Computed values

r²SCAN gives SeS [R-3, no. 148] a unit cell volume (hexagonal axes, Z = 18) of 1046 Å³ and a volume per atom of 29.06 Å³.